Calculated properties

Crystal; Symmetry; Method; Result
tetragonal Ac2ZnCrO6; P4/mmm; r2SCAN+U; splitting between the top valence band and the next same-spin band 0.55 eV
RaVSi2O7; I4/mmm; r2SCAN+U; splitting between the top valence band and the next same-spin band 1.70 eV
orthorhombic Cu2CdO3; Pmmn; r2SCAN; splitting between the top valence band and the next same-spin band 0.00 eV
Rb2Co(H2P2O7)2·2H2O; P-1; r2SCAN+U; "splitting between the top valence band and the next same-spin band 0.02 eV; energy offset to the valence-band maximum of the other spin channel 0.57 eV"
Tl2MnTe2; Ibam; r2SCAN+rVV10; splitting between the top valence band and the next same-spin band 0.05 eV
tetragonal BaCaMn2O5; P4/mmm; r2SCAN+U; splitting between the top valence band and the next same-spin band 0.00 eV
tetragonal RbAcMo2O7; P4/mmm; r2SCAN+U; splitting between the top valence band and the next same-spin band 0.00 eV
Ba3Ti20O40; C2/m; r2SCAN+U; "splitting between the top valence band and the next same-spin band 0.01 eV; energy offset to the valence-band maximum of the other spin channel 0.07 eV"
CsSrPuCl6; P-31c; r2SCAN+rVV10; "splitting between the top valence band and the next same-spin band 0.00 eV; energy offset to the valence-band maximum of the other spin channel 2.65 eV"
Sr2CaIrO6; P21/c; r2SCAN; splitting between the top valence band and the next same-spin band 0.13 eV
tetragonal Ca4MnO5; I4/m; r2SCAN+U; splitting between the top valence band and the next same-spin band 0.00 eV
triclinic Rb2UBrCl6; P1; r2SCAN+U; "splitting between the top valence band and the next same-spin band 0.14 eV; energy offset to the valence-band maximum of the other spin channel 0.02 eV"